First-principles data

monoclinic ZrGeF6 (P2/c), free holes; HSE06 + spin-orbit coupling; Seebeck coefficient α for a doping density of 1e+18/cm³ at 600 K 741 uV/K; Seebeck coefficient α for a doping density of 1e+19/cm³ at 600 K 543 uV/K; Seebeck coefficient α for a doping density of 1e+20/cm³ at 600 K 346 uV/K; Seebeck coefficient α for a doping density of 1e+21/cm³ at 600 K 163 uV/K
monoclinic Ba2YCu5S6 (C2/m), electron carriers; HSE06 + spin-orbit coupling; Seebeck coefficient α for a doping density of 1e+18/cm³ at 600 K -572 uV/K; Seebeck coefficient α for a doping density of 1e+19/cm³ at 600 K -373 uV/K; Seebeck coefficient α for a doping density of 1e+20/cm³ at 600 K -177 uV/K; Seebeck coefficient α for a doping density of 1e+21/cm³ at 600 K -58 uV/K
α-molybdenum disilicide (I4/mmm), free holes; r2SCAN + spin-orbit coupling (remark: The undoped crystal's own electrons and holes change the coefficient by 10 μV/K or more up to 10²¹ per cm³ at 300 K, up to 10²¹ at 600 K and up to 10²¹ at 900 K, and the second set's often at heavier doping and lower temperature too. Those values hang on the overlap, and on giving electrons and holes the same relaxation time. HSE06 gives these bands no gap); Seebeck coefficient α for a doping density of 1e+18/cm³ at 600 K 0 uV/K; Seebeck coefficient α for a doping density of 1e+19/cm³ at 600 K 0 uV/K; Seebeck coefficient α for a doping density of 1e+20/cm³ at 600 K 0 uV/K; Seebeck coefficient α for a doping density of 1e+21/cm³ at 600 K 4 uV/K
rhombohedral TeSe2 (R-3m), free holes; r2SCAN + spin-orbit coupling (remark: The undoped crystal's own electrons and holes change the coefficient by 10 μV/K or more up to 10¹⁹ per cm³ at 300 K, up to 10²⁰ at 600 K and up to 10²⁰ at 900 K, and the second set's often at heavier doping and lower temperature too. Those values, of which some even have their sign reversed, hang on the gap, and on giving electrons and holes the same relaxation time. r2SCAN usually makes a gap too narrow. HSE06 gives these bands a gap of 0.21 eV); Seebeck coefficient α for a doping density of 1e+18/cm³ at 600 K -25 uV/K; Seebeck coefficient α for a doping density of 1e+19/cm³ at 600 K 109 uV/K; Seebeck coefficient α for a doping density of 1e+20/cm³ at 600 K 293 uV/K; Seebeck coefficient α for a doping density of 1e+21/cm³ at 600 K 136 uV/K
cubic strontium hexafluorotitanate (SrTiF6) (Fm-3m), electron carriers; r2SCAN + spin-orbit coupling (remark: The electrons are so heavy that they may hop rather than move in bands, which the calculation assumes); Seebeck coefficient α for a doping density of 1e+18/cm³ at 600 K -869 uV/K; Seebeck coefficient α for a doping density of 1e+19/cm³ at 600 K -670 uV/K; Seebeck coefficient α for a doping density of 1e+20/cm³ at 600 K -472 uV/K; Seebeck coefficient α for a doping density of 1e+21/cm³ at 600 K -272 uV/K
monoclinic Ba2LaNbO6 (C2/m), electron carriers; r2SCAN + spin-orbit coupling; Seebeck coefficient α for a doping density of 1e+18/cm³ at 600 K -686 uV/K; Seebeck coefficient α for a doping density of 1e+19/cm³ at 600 K -489 uV/K; Seebeck coefficient α for a doping density of 1e+20/cm³ at 600 K -298 uV/K; Seebeck coefficient α for a doping density of 1e+21/cm³ at 600 K -137 uV/K
trigonal Ba3SrTa2O9 (P-3m1), electron carriers; r2SCAN + spin-orbit coupling; Seebeck coefficient α for a doping density of 1e+18/cm³ at 600 K -694 uV/K; Seebeck coefficient α for a doping density of 1e+19/cm³ at 600 K -497 uV/K; Seebeck coefficient α for a doping density of 1e+20/cm³ at 600 K -308 uV/K; Seebeck coefficient α for a doping density of 1e+21/cm³ at 600 K -138 uV/K
orthorhombic La3NbO7 (Cmcm), electron carriers; r2SCAN + spin-orbit coupling; Seebeck coefficient α for a doping density of 1e+18/cm³ at 600 K -727 uV/K; Seebeck coefficient α for a doping density of 1e+19/cm³ at 600 K -528 uV/K; Seebeck coefficient α for a doping density of 1e+20/cm³ at 600 K -330 uV/K; Seebeck coefficient α for a doping density of 1e+21/cm³ at 600 K -132 uV/K